Simulation summary

Within Stillinger-Weber (force field), tetragonal Hg7S5Se2 in I-4m2, no. 119 is found to have a unit cell volume of 726.5 Å³ and a number of atoms in the cell of 28.

cubic AgCuHfIn in F-43m, no. 216 was studied in OFR2, where its unit cell volume (16 atoms) equals 275.4 Å³ and its volume per atom equals 17.21 Å³.

Ga2Al4Sb3As3 in Pmm2 was studied in LDA, where its conventional cell volume (12 atoms) equals 304.3 Å³.

monoclinic Cu2STe3Tl2 in C2, no. 5 was studied in optB88-vdW, where its conventional cell volume (16 atoms) equals 492.7 Å³.